Simulation summary

formula & space group & theory & result \\
\hline
K2MgSnTe4 & I-42m & r²SCAN+rVV10 & net moment per formula unit 0.00 μB \\
HfSiSe & P4/nmm & r²SCAN+rVV10 & total magnetic moment 0.00 μB per formula unit \\
Ni4Rh4Zn & I4/mmm & r²SCAN & net moment 6.89 μB/formula unit \\
Sc4ZnGa & P2_1/m & r²SCAN & magnetic moment 0.00 μB per formula unit \\